DFT results

Formula & Space group & Functional & Result \\
\hline
ordered La3SbTe0.5Se1.5 & C2/m, monoclinic & r2SCAN+rVV10 & elastic constant C44 70.8 GPa; elastic constant C55 28.3 GPa; elastic constant C66 23.8 GPa; elastic constant C15 21.8 GPa; elastic constant C25 -11.9 GPa; elastic constant C35 -9.7 GPa \\
SrLa2SnN4 & Cmcm, orthorhombic & r2SCAN & elastic constant C11 196 GPa; elastic constant C12 53.6 GPa; elastic constant C13 63.7 GPa; elastic constant C22 191 GPa; elastic constant C23 54.5 GPa; elastic constant C33 185 GPa \\
VCo5 & Cmmm, orthorhombic & r2SCAN & elastic constant C11 251 GPa; elastic constant C12 155 GPa; elastic constant C13 152 GPa; elastic constant C22 281 GPa; elastic constant C23 143 GPa; elastic constant C33 249 GPa \\
Ir2GeSb & Pmc21 & r2SCAN & elastic constant C44 81.9 GPa; elastic constant C55 88.2 GPa; elastic constant C66 77.5 GPa \\